crystal  symmetry  case  functional  result
Ca3Al2Si3O12  Ia-3d  Mn on Al's site  r2SCAN with HSE06 band edges  300 K emission peak width (FWHM) for capture of a VBM hole by the -1 charge state 0.80 eV
Sn(IO3)4  P-1, no. 2  aluminum-for-tin substitution  r2SCAN+rVV10 with HSE06 band edges  full width at half maximum of the emission band at 300 K for electron capture at charge 0 0.69 eV